Simulation summary

Formula, Symmetry, Case, Functional, Remark, Result
PdNi2, Fd-3m, -, r²SCAN, -, R at λ = 450 nm 68 %; R at λ = 550 nm 64 %; R at λ = 633 nm 60 %; R at λ = 650 nm 62 %
Pb2UO11Te3, P21/c, -, r2SCAN shifted to the HSE06 gap, -, direct optical absorption onset E_onset at 1 μm⁻¹ 3.48 eV; theoretical E_onset − E_g 0.06 eV; direct optical absorption onset E_onset at 10 μm⁻¹ 3.88 eV; direct contribution to the absorption coefficient at 589 nm 0.00 per μm; ideal solar cell efficiency for a 0.5 μm thick absorber with direct absorption only 1.3 %
P-3m1 La2O2S(0001) on Fd-3m C(110), -, -, r2SCAN+rVV10, -, closest atomic contact across the interface 1.42 Å
actinium bromide, P63/m, at 600 K, r2SCAN+rVV10, -, wavenumber below which modes carry 50% of the heat in a polycrystal with 100 nm grains 38 1/cm; wavenumber below which modes carry 90% of the heat in a polycrystal with 100 nm grains 105 1/cm
AgPdO2, Pmmm, +2% biaxial strain in the (001) plane, GGA-PBEsol, without LO-TO splitting, highest phonon wavenumber at q = 0 (without LO–TO splitting) 545 1/cm
Mn5H2F8, C2/m, -, r2SCAN+U, -, theoretical density 3.61 g/cm³; decomposition energy (negative if stable) 32 meV/atom
UCr6P4, P-6m2, "(0001) surface, ending in Cr3P3 over UCr3P", r²SCAN, -, electron work function 4.6 eV
CrMn3Se6, R-3, -, HSE, -, theoretical energy gap for one spin direction 2.17 eV
InAl3P4, P-43m, Sn on In's site, HSE, further charges may be stable, (+1/0) level relative to the valence band maximum 2.33 eV; (+1/0) level's depth below the conduction band minimum 0.08 eV
BiSbCl8, P21/c, -, rev-vdW-DF2, -, magnetic moment per atom 0.0 Bohr magnetons per atom
bismuth niobate, C2, -, r²SCAN, has imaginary modes, "lowest phonon frequency ω_min (imaginary shown as negative) -64 1/cm; phonon cutoff frequency 849 1/cm; ω_LO,max at Γ 775 1/cm"
Cu2AgSiF8, P-1, -, r²SCAN, -, site-resolved magnetic moment (Cu) 0.42 μ_B
NaAlP2S6, Fdd2, -, r²SCAN, -, C11 21.4 GPa; C12 14.6 GPa; C13 12.4 GPa; C22 37.2 GPa; C23 18.6 GPa; C33 82.7 GPa
La3GaN, Pm-3m, -, r2SCAN+rVV10, -, mean La Bader volume 25.0 Å^3; mean Ga Bader volume 39.5 Å^3; mean N Bader volume 14.3 Å^3
Pd6IrPt, P4/mmm, -, DFT-LDA, -, density of states within about 0.2 eV of the Fermi energy 1.751 states/eV per atom
cobalt hexafluorosilicate, R-3, at 600 K, r2SCAN+U, -, cubic force at classical thermal amplitudes (% of harmonic) 21; percentage contribution of four-phonon processes to the scattering of heat-carrying phonons 24; percentage contribution of tunneling to thermal conductivity 15
AgLiSe, Fddd, -, r²SCAN, -, CBM effective mass 0.29 m₀
Ni4W, I4/m, -, PET-OMAD-S (machine-learned potential), -, second-order elastic constant C44 136.8 GPa; highest Gamma-point phonon wavenumber of the calculated cell 273.5 1/cm; polycrystalline Poisson's ratio ν (Hill average) 0.320; polycrystalline longitudinal elastic wave velocity v_l 5.487 km/s; polycrystalline shear wave velocity 2.823 km/s; elastic-constant Debye temperature T_D 419.7 K
P4/mbm Ta3B2(100) on F-43m CdTe(110), -, -, r2SCAN+rVV10, -, closest atomic contact across the interface 2.57 Å; interface dipole potential step ΔV -0.25 eV
MnCr2TeO8, Cmmm, "neutral Te-on-Cr antisite, 24-atom cell, from the pure elements", GGA-PBEsol, not the ground state, formation energy 4.4 eV
Al3AsSe3, Cm, -, r2SCAN and r2SCAN+rVV10, signs depend on the cell's orientation, electro-optical coefficient r42 1.60 pm/V; electro-optical coefficient r11 -1.41 pm/V; electro-optical coefficient r23 0.98 pm/V; electro-optical coefficient r31 0.98 pm/V; electro-optical coefficient r53 0.84 pm/V; electro-optical coefficient r51 -0.76 pm/V
Cd2Co11Zr3B2, R-3m, -, r²SCAN, -, atomic volume 13 Å³ per atom
Sr6YRhB6O18, R-3, -, r²SCAN, -, shear modulus 48.3 GPa; Young's modulus of elasticity 123 GPa; Poisson ratio (ν) 0.28; theoretical density 4.51 g/cm³; bulk modulus of elasticity 90.0 GPa; universal elastic anisotropy (A_U) 0.21
Al4MnZnSe8, C2, -, r²SCAN, -, mean Zn Bader volume 14.9 Å^3; mean Mn Bader volume 15.2 Å^3; mean Al Bader volume 6.3 Å^3; mean Se Bader volume 36.2 Å^3